DFT results

CrSe2 (R3m) by r2SCAN+rVV10 => bulk over shear modulus 1.69, longitudinal sound speed 3.44 km/s, transverse sound speed 1.98 km/s, mean sound speed 2.20 km/s, Debye temperature 240 K, minimum lattice thermal conductivity 0.55 W/(m K)
Ba4TiNb3O12 (Im-3m) by r2SCAN+U => electrons per atom (filled shells, Ba 5p) 5.9, band centre from the Fermi level (filled shells, Ba 5p) -13.70 eV, electrons per atom (filled shells, Ti 3d) 2.1, band centre from the Fermi level (filled shells, Ti 3d) -4.56 eV, electrons per atom (filled shells, Nb 4d) 2.8, band centre from the Fermi level (filled shells, Nb 4d) -5.35 eV
NaTbS2 (R-3m) by r2SCAN => volume 22.8 Å³/atom
Cr2NiIr9 (P4/mmm) by r2SCAN => log moment slope with log volume 3.03, hydrostatic bulk modulus 311 GPa